First-principles data

Compound & Symmetry & System & Theory & Result \\
\hline
TiSi5C6 & R3, no. 146 & - & LAK & electron effective mass 0.72 m₀ \\
CoZnSr2O2S2 & P3m1, no. 156 & - & r²SCAN & shear modulus 34.2 GPa; elastic modulus (E) 88.2 GPa; Poisson coefficient 0.29; D_calc 4.36 g/cm3; bulk modulus under hydrostatic loading 69.9 GPa; Ranganathan–Ostoja-Starzewski anisotropy index 0.07 \\
A15 RhNb3(110) slab & - & terminated by Nb over Rh and, on the other side, terminated by Nb over Nb and Rh & r²SCAN & average surface energy of the two slab faces 2.86 J m-2; average of the principal surface stresses (mean of both faces, tension positive) 1.9 N/m \\
TaHSe2 & R3m, no. 160 & - & r²SCAN+rVV10 & interlayer sliding barrier 1.48 meV/Å²; energy barrier for interlayer sliding at the more resistant gap if two exist 1.48 meV/Å² \\